| compound | symmetry | theory | remark | result |
|---|---|---|---|---|
| Fe4Zn3 | I4/mmm | GGA-PBEsol | - | volume of the conventional unit cell (Z = 2) 167.0 Å³; volume per atom 11.93 Å³ |
| Ru2Sb3 | R-3c | r²SCAN | - | volume of the conventional unit cell (hexagonal axes) 648.7 Å³; number of atoms in the cell 30 |
| monoclinic NbSe₄Zr | No. 10 | rVV10 | - | volume of the conventional unit cell 145.0 Å³; number of atoms in the cell 6 |
| rhombohedral CrF₆Sb | No. 148 | r²SCAN+rVV10 | - | volume of the conventional unit cell (hexagonal axes) 326.0 Å³; number of formula units Z 3 |
| Li2AlMoO4 | Pc | r²SCAN+U | - | volume of the conventional unit cell (Z = 2) 144.8 Å³; volume per atom 9.050 Å³ |
| monoclinic AlGa₅N₂P₄ | No. 8 | MACE-MPA-0 (machine-learned potential) | - | volume of the conventional unit cell 420.1 Å³; number of formula units Z 2 |
| HfZr5N6 | C2/m | GGA-PBEsol | - | volume of the conventional unit cell (24 atoms) 281.5 Å³ |
| cubic LaFeO3 | Pm-3m | LAK | doubtful | volume of the conventional unit cell 61.93 Å³; number of formula units Z 1 |
| orthorhombic AlGa₄N₈ScY₂ | No. 38 | PET-OMat-S (machine-learned potential) | - | volume of the conventional unit cell 430.4 Å³; number of atoms in the cell 32; volume per atom 13.45 Å³ |
| orthorhombic Au₂InPd | No. 47 | PET-OMat-S (machine-learned potential) | - | volume of the conventional unit cell 71.92 Å³; number of formula units Z 1 |
| orthorhombic FeO₈SbSn₂ | No. 71 | r²SCAN+U | - | volume of the conventional unit cell (Z = 2) 278.4 Å³; volume per atom 11.60 Å³ |
| tetragonal Sb₂Se | No. 129 | HSE06+D3(BJ) | - | volume of the conventional unit cell 147.2 Å³; number of atoms in the cell 6 |